When VSn3S7Se [P3m1, no. 156] (under biaxial strain of -1% in the (0001) plane) is calculated with PBEsol+DMFT, the γ_el is 67.19 mJ/(mol K²). When BaNi2Sb2 [C2/m, no. 12] is calculated with r2SCAN meta-GGA, the distance to the convex hull is 0.0 meV per atom, the cohesive energy of the solid is 3.89 eV per atom, the electronic DOS g(E_F) is 0.65 per eV per atom, the Sommerfeld constant without mass enhancement is 7.65 mJ/(mol K²), the ρ is 7.13 g/cc and the formation energy with SOC is -0.600 eV per atom. When Ca2CuZn [R3m, no. 160] is calculated with r2SCAN+rVV10, the distance to the convex hull is 20 meV per atom, the cohesive energy of the solid is 2.70 eV per atom, the electronic DOS g(E_F) is 0.58 per eV per atom, the Sommerfeld constant without mass enhancement is 5.52 mJ/(mol K²) and the ρ is 3.17 g/cc. When Sr2Ir2In3Sn [Cm] is calculated with r2SCAN meta-GGA, the distance to the convex hull is 0.0 meV per atom, the cohesive energy of the solid is 4.09 eV per atom, the electronic DOS g(E_F) is 0.44 per eV per atom, the Sommerfeld constant without mass enhancement is 8.40 mJ/(mol K²), the ρ is 8.73 g/cc and the formation energy with SOC is -0.543 eV per atom.